Simulation summary

Within r²SCAN, Ba₃Ir₂Zn₇ in I4/mmm is found to have a cell volume V (Z = 2) of 632.2 Å³.
ordered Hf₀.₂₅Zr₀.₇₅IrNi in Cm was studied in PET-OMat-S (machine-learned potential), where its cell volume V equals 384.3 Å³, its number of atoms in the cell equals 24 and its volume per atom equals 16.01 Å³.
IrSi₃ in P6₃mc was studied in HSE06+D3, where its cell volume V equals 116.7 Å³, its number of atoms in the cell equals 8 and its volume per atom equals 14.59 Å³.
Within AM05, B₆Ca in Pm3̄m is found to have a unit cell volume of 70.57 Å³, a number of atoms in the cell of 7 and a volume per atom of 10.08 Å³.
Within r²SCAN, boron subarsenide (AsB₆) is found to have a unit cell volume (hexagonal axes) of 387.7 Å³ and a number of atoms in the cell of 42.
Within MEAM (force field), CoNi5 in Cmmm is found to have a cell volume (12 atoms) of 131.6 Å³.
Within r²SCAN, Cs₂F₆KTi in Fm3̄m is found to have a unit cell volume (40 atoms) of 753.2 Å³.
β-Nb2C in P-31m was studied in PET-OMat-S (machine-learned potential), where its unit cell volume (Z = 3) equals 128.4 Å³.